DFT results

Task: estimate the PET-OMAD-S (machine-learned potential) result for ordered Cd0.5Zn0.5Al2O4 in F-43m.
Answer: longitudinal speed of sound in a polycrystal 7.841 km/s, transverse speed of sound in a polycrystal 4.102 km/s and elastic Debye temperature 633.3 K

Q: What does HSE06 hybrid DFT give for MnCo2In in Fm-3m (lattice parameters set to MnCo2Al values) (remark: doubtful)?
A: The longitudinal speed of sound in a polycrystal is 5.457 km/s, the transverse speed of sound in a polycrystal is 3.060 km/s and the elastic Debye temperature is 426.4 K.

Task: estimate the r2SCAN meta-GGA result for MnFeZn4 in Immm.
Answer: longitudinal speed of sound in a polycrystal 5.023 km/s, transverse speed of sound in a polycrystal 2.849 km/s and elastic Debye temperature 394.9 K

Q: What does PET-OMAD-S (machine-learned potential) give for Ba2ScSbO6 in Fm-3m?
A: The longitudinal speed of sound in a polycrystal is 6.420 km/s, the transverse speed of sound in a polycrystal is 3.764 km/s and the elastic Debye temperature is 518.1 K.

Task: estimate the PET-OMat-S (machine-learned potential) result for GaAlB2As3P in Pm.
Answer: longitudinal speed of sound in a polycrystal 6.263 km/s, transverse speed of sound in a polycrystal 3.727 km/s and elastic Debye temperature 468.5 K

Q: What does DFT (PBEsol) give for Ta3Ir6CuAu2 in Immm?
A: The longitudinal speed of sound in a polycrystal is 4.868 km/s, the transverse speed of sound in a polycrystal is 2.572 km/s and the elastic Debye temperature is 346.9 K.

Task: estimate the PET-OMat-S (machine-learned potential) result for TiRhBi in F-43m.
Answer: longitudinal speed of sound in a polycrystal 4.115 km/s, transverse speed of sound in a polycrystal 1.898 km/s and elastic Debye temperature 231.9 K

Task: estimate the PET-MAD-S 1.6+D3(BJ) (machine-learned potential) result for Rb3TeF in Pm-3m.
Answer: longitudinal speed of sound in a polycrystal 3.109 km/s, transverse speed of sound in a polycrystal 1.796 km/s and elastic Debye temperature 185.8 K

Q: What does DFT (PBEsol) give for TaWNi in Ima2?
A: The longitudinal speed of sound in a polycrystal is 5.290 km/s, the transverse speed of sound in a polycrystal is 2.893 km/s and the elastic Debye temperature is 393.8 K.

Task: estimate the HSEsol result for ordered CuGaSe0.5S1.5 in C2.
Answer: longitudinal speed of sound in a polycrystal 5.288 km/s, transverse speed of sound in a polycrystal 2.799 km/s and elastic Debye temperature 348.8 K

Q: What does MACE-MPA-0 (machine-learned potential) give for Ba2ErPO6 in Fm-3m?
A: The longitudinal speed of sound in a polycrystal is 5.804 km/s, the transverse speed of sound in a polycrystal is 3.408 km/s and the elastic Debye temperature is 478.4 K.

Experimentally, ZnTe (F-43m) has a longitudinal speed of sound of 3.8 km/s (298 K). Experimentally, ZnTe (phase not stated) has a Debye temperature of 220 K (calorimetric, T to 0 limit, from fit to heat capacity data).
Task: estimate the MACE-MPA-0 (machine-learned potential) result for rock-salt ZnTe in Fm-3m.
Answer: longitudinal speed of sound in a polycrystal 3.386 km/s, transverse speed of sound in a polycrystal 1.820 km/s and elastic Debye temperature 210.0 K

Q: What does HSE06 hybrid DFT give for Hf2ZrCrN4 in Pmmm?
A: The longitudinal speed of sound in a polycrystal is 6.817 km/s, the transverse speed of sound in a polycrystal is 4.088 km/s and the elastic Debye temperature is 602.3 K.

Q: What does PET-OMAD-S+D3(BJ) (machine-learned potential) give for Sc5AuS8 in F-43m?
A: The longitudinal speed of sound in a polycrystal is 4.764 km/s, the transverse speed of sound in a polycrystal is 1.234 km/s and the elastic Debye temperature is 153.2 K.

Q: What does DFT (PBEsol) give for MgTeO4 in I-4 (remark: doubtful: two programs disagree under PBEsol)?
A: The longitudinal speed of sound in a polycrystal is 2.518 km/s, the transverse speed of sound in a polycrystal is 1.412 km/s and the elastic Debye temperature is 167.8 K.

Task: estimate the MACE-MPA-0 (machine-learned potential) result for Pd3Si in Pm-3m.
Answer: longitudinal speed of sound in a polycrystal 5.338 km/s, transverse speed of sound in a polycrystal 2.708 km/s and elastic Debye temperature 370.1 K